We ran r²SCAN+rVV10 on trigonal BaLaAgCl6 in P-31c and found that its effective mass of holes in the a–b plane is 21 m_e and its effective mass of holes in the c direction is 17 m_e.
We ran r²SCAN+rVV10 on CsVH2Br8 in P-1 and found that its occupation n_5p per Cs atom is 6.0, its band center ε_5p − E$_{VBM}$ of occupied Cs states is -6.80 eV, its occupation n_3d per V atom is 3.5, its band center ε_3d − E$_{VBM}$ of occupied V states is -2.90 eV, its occupation n_1s per H atom is 0.6 and its band center ε_1s − E$_{VBM}$ of occupied H states is -5.13 eV.
When NiPtAg$_2$O$_4$ in P2/m (+3% uniaxial strain parallel to [010]) is calculated with GGA-PBEsol (remark: without LO-TO splitting), the top zone-centre optical mode is 667 cm-1.
When interstitial Ba in BaHf$_2$O$_5$ in C2/m is calculated with r²SCAN with HSE06 band edges (remark: further charges may be stable), the unpaired electron number in the q = +2 state is 0.00 and the unpaired electron number in the q = +1 state is 1.
We ran optB88-vdW on NbPd$_6$Sb in P4/mmm and found that its DOS within ~0.2 eV of E$_F$ is 0.662 states/eV per atom.
When VW2CN2 in Amm2 is calculated with rMS-RPBEl, the DOS within ~0.2 eV of E$_F$ is 0.351 states/eV per atom.
We ran r²SCAN on ZrGaSb in Fdd2 and found that its ε$_2$ at 0.5 eV excluding the intraband (Drude) term is 30, its ε$_2$ at 0.75 eV excluding the intraband (Drude) term is 35, its ε$_2$ at 1 eV excluding the intraband (Drude) term is 33, its ε$_2$ at 1.25 eV excluding the intraband (Drude) term is 27, its ε$_2$ at 1.5 eV excluding the intraband (Drude) term is 28 and its ε$_2$ at 2 eV excluding the intraband (Drude) term is 23.
When Sr$_2$Pd$_3$PtAl$_4$ in P-4m2 is calculated with r²SCAN, the atomic volume is 20.0 Å3/atom.
We ran r²SCAN on Y$_3$NiPt$_2$Zn$_3$ in P-62m and found that its mean atoms-in-molecules (AIM) basin volume for Y is 14.9 Å³, its mean atoms-in-molecules (AIM) basin volume for Ni is 17.7 Å³, its mean atoms-in-molecules (AIM) basin volume for Pt is 27.8 Å³ and its mean atoms-in-molecules (AIM) basin volume for Zn is 17.2 Å³.
When Na$_3$O$_4$F in I4/mmm is calculated with SevenNet-l3i5 (machine-learned potential), the softest optical mode frequency at q = 0 (negative if unstable) is -132.2 cm-1.
We ran MACE-MPA-0 (machine-learned potential) on Y$_4$PSe$_2$S in P2/m and found that its modulus of rigidity (Hill average) is 45.42 GPa, its Hill-averaged Young's modulus is 113.7 GPa, its Voigt-Reuss-Hill Poisson ratio ν$_{VRH}$ is 0.252, its longitudinal acoustic velocity (polycrystalline average) is 5.146 km/s, its isotropic aggregate V$_S$ is 2.963 km/s and its Debye temperature Θ$_D$ from the average sound velocity is 343.8 K.
We ran r²SCAN on ordered Zr$_2$In$_{0.5}$Al$_{0.5}$N in P-6m2 and found that its colour parameter L* is 78, its CIELAB a* is -2, its CIELAB b* is -2 and its CIE 1976 a,b chroma is 3.